## TaCuSi2 in P4/nmm
r2SCAN meta-GGA results
magnitude of the Cu quadrupole coupling constant: 11.0 MHz
highest Cu NQR frequency: 5.52 MHz

## La3Zn4Si2 in C2/m
r2SCAN meta-GGA results
electronic density of states at the Fermi level N(EF): 0.62 per eV per atom

## HfCu3Se3S in R3m
AM05 results
theoretical band gap: 0.00 eV

## HfPtGe in P-62m, (10-10) surface, 5.8 Å thick
r2SCAN meta-GGA results
N(E) within ~0.2 eV of EF: 0.750 states/eV per atom

## Ca3Ag8Au in R3m
r2SCAN meta-GGA results
unscreened free-carrier plasma energy ħω_p: 4.31 eV
lowest bare plasma energy over all polarisations: 4.11 eV
lowest-energy plasmon: 8.86 eV
−ε′/ε″ (633 nm): 1.7
solar absorptance at zero transmittance: 23 %
luminous transmittance of a 10 nm thick film: 49 %

## MAX-phase chromium aluminum carbide, dilute Ge impurity
r2SCAN meta-GGA results
remark: it replaces Al
solution energy at the solubility limit: 0.08 eV
volume difference relative to the pure host: -0.6 Å³ per solute atom

## FePdNi2 in P4/mmm
r2SCAN meta-GGA results
atomic volume: 12.1 Å^3/atom

## tantalum tellurium oxide glass (Ta/(Ta+Te) = 0.35)
r2SCAN+rVV10 results
remark: a learned potential made the glass
⟨Z*⟩ of O: -2.35 e
⟨Z*⟩ of Ta: 6.34 e
⟨Z*⟩ of Te: 4.47 e

## Ca2CuF8 in C2/m, (100) surface, 4.4 Å thick
r2SCAN meta-GGA results
magnetic moment per atom: 0.09 μB per atom

## Y2PtAl8 in P4/mmm
r2SCAN meta-GGA results
Y 4d partial density of states at the Fermi level per eV per Y atom: 0.44
Pt 5d partial density of states at the Fermi level per eV per Pt atom: 0.13
Al 3p partial density of states at the Fermi level per eV per Al atom: 0.19

## Au5InGa in P4/mmm
r2SCAN meta-GGA results
atomic volume: 18.6 Å^3/atom

## barium zinc fluoride in Cmc21, (110) surface, F-terminated, with Ba beneath
r2SCAN meta-GGA results
theoretical surface bandgap Eg: 5.33 eV

## amorphous Nb79Ti21 oxide
r2SCAN+rVV10 results
remark: a learned potential made the glass
density: 4.304 g/cm^3
E-modulus: 74.728 GPa
average coordination number of the cations: 5.626
mean bond distance: 1.956 Å
energy of formation: -2.918 eV atom⁻¹

## Nb2PtTe6 in C2/m
r2SCAN+rVV10 results
ΔEf: -0.47 eV atom⁻¹

## Ba2Au4Zn3Sn in P-4m2
r2SCAN meta-GGA results
free-carrier plasma frequency: 3.73 eV
r.m.s. Fermi speed: 5.86 ×10⁵ m/s
ρ0 × λ: 22.4 ×10⁻¹⁶ Ω m²
smallest principal plasma frequency: 2.57 eV
maximum Drude plasma frequency: 4.20 eV
product of resistivity and electron mean free path along the most favourable axis: 17.6 ×10⁻¹⁶ Ω m²

## Ca2MgBiSb in Cmc21
HSE06 hybrid DFT results
ε∞: 10.2
optical index n: 3.20
linear birefringence: 0.051
sub-bandgap reflectance: 0.274
electronic polarizability αe: 27.1 Å³ per formula unit